Calculated properties

NdIr2Ge2 [P4/nmm] was studied in r²SCAN, where its worst-axis resistivity scaling figure of merit ρ0 × λ equals 43.4 ×10⁻¹⁶ Ω m².

The (20-1) surface plane of InSb2S4F [C2/m] (F termination above In, from the bulk band edges) was studied in HSE06, where its surface electron affinity χ equals 4.67 eV.

Within r2SCAN+rVV10 with HSE06 band edges, Pd(111) on Ta2O5(110) (B-type pentoxide structure) is found to have an Ec − EF at the interface of 2.37 eV.

Within r²SCAN, SrUO4 [R-3m] is found to have a frequency ω of the strongest infrared-active mode of 277 cm^-1, an infrared intensity IIR of the strongest IR-active phonon of 3947 km/mol, a combined IR intensity of all vibrational modes of 6069 km/mol and a highest LO frequency of the IR-active modes of 751 cm^-1.

Y3SiN [Pm-3m] was studied in WC, where its density of states within about 0.2 eV of the Fermi energy equals 0.545 states/eV per atom.

Within r²SCAN, ScRh4In3 [R-3m] (+4.5% shear strain between [1-100] and [0001]) is found to have a theoretical VBM–CBM gap of 0.00 eV.

Within r2SCAN+rVV10, Cr2IrTe6 [C2/m] is found to have a magnetization M of 0.00 μB per atom.

Within PBEsol, HfGe3O8 [P2] is found to have a cell volume per atom of 10.0 Å^3/atom.

BaMg2P2 [P-3m1] was studied in PET-OMat-S (machine-learned potential), where its lattice thermal conductivity at 300 K, averaged over x, y and z equals 5.050 W/m·K, its κL perpendicular to c at 300 K equals 5.571 W/m·K, its c-axis lattice thermal conductivity at 300 K equals 4.009 W/m·K and its mean κ_lat of the monoisotopic crystal at T = 300 K equals 5.122 W/m·K.

Within r²SCAN, LaMn6Ge6 [Amm2] is found to have a cell volume per atom of 16.6 Å^3/atom.

Within r²SCAN, Sc4Mg3Ga [P4/mmm] is found to have a magnetization M of 0.10 μB per atom.

Ca4Au [Fdd2] was studied in r²SCAN, where its 5d-projected electron count per Au site in the occupied bands equals 9.9 and its centroid of the occupied Au 5d PDOS (EF = 0) equals -5.17 eV.